Computed values

Crystal	Space group	Method	Remark	Magnetic moment per formula unit [μB]
Ni2Pt3Hg2	Cmmm	r2SCAN	the magnetic order is undecided	2.75
triclinic tetravanadium heptoxide	P-1	AM05	-	0.98
tetragonal Fe₈Ag	I4/mmm	r2SCAN	another spin order may be lower	22.03
rhombohedral CaMg₃Rh₇P₆	R-3m	r2SCAN	-	0.00
elpasolite K₂NaCrF₆	-	r2SCAN	-	3.0
tetragonal Mg₈GdNi₄	I4/mmm	PBE+U	another spin order may be lower	7.50
orthorhombic Sr₄CaPtHg₂	Fmmm	r2SCAN	-	0.00
tetragonal Mn₇GeN₂	P4/mmm	r2SCAN	-	2.61
tetragonal Mg₃VRh₄	P4/mmm	HSE06	doubtful: the run may have ended in a false, metastable or unconverged electronic or spin state; other calculations of this phase find no net moment	1.06
Pd15Se2	Cmmm	r2SCAN	the magnetic order is undecided	1.41
DyNiSb	F-43m	r2SCAN	other calculations of this phase find no net moment	4.98
monoclinic Co₇Cu	C2/m	AM05	another spin order may be lower	11.31
tetragonal FeNi₅Al₂	I4/mmm	PBEsol	another spin order may be lower	3.81
cubic CoSnF₆	Fm-3m	r2SCAN+rVV10	another spin order may be lower	3.00
hexagonal Y₆FeTe₂	P-62m	r2SCAN+rVV10	-	1.62
orthorhombic cesium trichlorochromate(II)	C222₁	r2SCAN+rVV10	-	0.00